InGa3N4 in Pmn21, #31
functional: a thermal average over PBEsol's bands (fitted to HSE06's)
conduction-band conductivity mass m*σ based on HSE06 band energies: 0.182 m0

CaSnN2 in R-3m, #166, carriers: electrons
functional: a thermal average over PBEsol's bands (fitted to HSE06's)
conduction-band conductivity mass m*σ based on HSE06 band energies: 0.214 m0